PET-OMAD-S (machine-learned potential) gives Cu2 Lu1 Si1 (#63) a cell volume (Z = 4) of 242.2 Å³.
SevenNet-l3i5+D3(BJ) (machine-learned potential) predicts that lanthanum oxyiodide (#129) has a cell volume (6 atoms) of 156.5 Å³ and a volume per atom of 26.08 Å³.